Q: What does PET-OMat-S (machine-learned potential) give for Ga3Al2BP6 (space group P3m1)?
A: The unit cell volume (12 atoms) is 231.9 Å³ and the volume per atom is 19.32 Å³.